Computed values

Q: What does r2SCAN give for Re2AlB in P63/mmc, no. 194?
A: The unit-cell volume is 101.8 Å³, the number of formula units Z is 2 and the volume per atom is 12.72 Å³.

Task: estimate the PBE result for Sm2Mn5Si8 in P-3m1, no. 164.
Answer: unit-cell volume (15 atoms) 226.8 Å³

Task: estimate the r2SCAN result for Mg3Cd3HfO8 in C2/m, no. 12.
Answer: unit-cell volume (30 atoms) 369.7 Å³

Task: estimate the PET-MAD-S 1.6+D3(BJ) (machine-learned potential) result for AlBN2 in R3m, no. 160.
Answer: unit-cell volume (hexagonal axes) 97.21 Å³ and number of atoms in the cell 12

Task: estimate the PBEsol result for CsAgO2 in Pmmm.
Answer: unit-cell volume 76.42 Å³, number of formula units Z 1 and volume per atom 19.11 Å³

Task: estimate the SevenNet-0 (machine-learned potential) result for SrCaTi2O6 in Imm2, no. 44.
Answer: unit-cell volume 238.7 Å³ and number of formula units Z 2

Task: estimate the r2SCAN result for Si6Ge5C in Cm.
Answer: unit-cell volume 456.0 Å³ and number of atoms in the cell 24

Q: What does rVV10 give for BiInTe3 in P21/m?
A: The unit-cell volume (Z = 2) is 402.0 Å³.

Task: estimate the PBE+D3 result for CsCaBr3 in P63/mmc.
Answer: unit-cell volume 377.7 Å³ and number of formula units Z 2

Q: What does PBEsol give for SrCa3Pd4 in P4/mmm, no. 123?
A: The unit-cell volume is 174.5 Å³ and the number of formula units Z is 1.

Q: What does PBE give for Li2BrCl in P4/mmm, no. 123?
A: The unit-cell volume is 76.44 Å³, the number of formula units Z is 1 and the volume per atom is 19.11 Å³.

Q: What does N12 give for Hf2ZrNi4Sb4 in I-42m, no. 121?
A: The unit-cell volume (Z = 2) is 422.8 Å³ and the volume per atom is 19.22 Å³.

Task: estimate the PBEsol result for Ba3SrHf2Se6S2 in C2, no. 5.
Answer: unit-cell volume (28 atoms) 874.8 Å³

Q: What does r2SCAN give for Mo2SiP in P-6m2?
A: The unit-cell volume (Z = 1) is 58.38 Å³.

Q: What does r2SCAN give for LuCrCoSi2 in P4/nmm, no. 129?
A: The unit-cell volume is 149.9 Å³ and the number of formula units Z is 2.

Task: estimate the PBE result for Ni2GaAl2Pb5 in Imm2, no. 44.
Answer: unit-cell volume (Z = 2) 489.4 Å³

Task: estimate the optB86b-vdW result for marcasite-type RuSb2 in Pnnm, no. 58.
Answer: unit-cell volume (Z = 2) 129.1 Å³

Q: What does r2SCAN+rVV10 give for BaBeS2 in P21/c?
A: The unit-cell volume (16 atoms) is 361.1 Å³ and the volume per atom is 22.57 Å³.

Task: estimate the PBEsol result for 2H-ScCuO2 in P63/mmc, no. 194.
Answer: unit-cell volume 100.9 Å³ and number of formula units Z 2

Q: What does PBE give for ordered Al0.25Ga0.75N in Cm, no. 8?
A: The unit-cell volume (16 atoms) is 183.8 Å³.

Task: estimate the HSEsol result for Ta2V3Mn in R-3m.
Answer: unit-cell volume (hexagonal axes) 251.6 Å³ and number of formula units Z 3

Q: What does SevenNet-0 (machine-learned potential) give for Ca2ZnTe2S in Immm, no. 71?
A: The unit-cell volume (12 atoms) is 335.0 Å³ and the volume per atom is 27.92 Å³.

Q: What does r2SCAN give for CaAl2TaS6 in P1?
A: The unit-cell volume (Z = 6) is 1362 Å³.

Task: estimate the PBEsol result for Fe3NiB2 in Cmcm.
Answer: unit-cell volume 207.0 Å³ and number of formula units Z 4